Calculated properties

SnZn3Hf4O12 (Im-3) was studied in PET-OMat-S (machine-learned potential), where its cell volume equals 487.8 Å³, its number of formula units Z equals 2 and its volume per atom equals 12.20 Å³.

Within PBEsol, Ru5Al2 (R-3m) is found to have a unit cell volume (hexagonal axes, 21 atoms) of 286.4 Å³.

Within r2SCAN, Sn4PbSi3 (R3m) is found to have a unit cell volume (hexagonal axes, 24 atoms) of 717.9 Å³.

Within PBE, LiY3S3Te2 (P-62m) is found to have a conventional cell volume of 349.9 Å³ and a number of atoms in the cell of 9.